[r2SCAN + spin-orbit coupling] AlGeTe [R-3m, no. 166], n-type carriers (remark: The undoped crystal's own electrons and holes change the coefficient by 10 μV/K or more up to 10¹⁸ per cm³ at 900 K, and the second set's often at heavier doping and lower temperature too. Those values hang on the gap, and on giving electrons and holes the same relaxation time. r2SCAN usually makes a gap too narrow. HSE06 gives these bands a gap of 1.19 eV): highest power factor over relaxation time (with a coefficient of at least 100 microvolt per K, 300 K) = 4.3 ×10¹⁰ W/(m K² s), highest power factor over relaxation time (with a coefficient of at least 100 microvolt per K, 600 K) = 32 ×10¹⁰ W/(m K² s)